Computed values

When a film of YF₃(010) (Pnma) on Mo₂N(001) (I4₁/amd) is calculated with r2SCAN+rVV10 (remark: this method missed its lab check), the optical dielectric constant of the film along the surface normal is 2.59.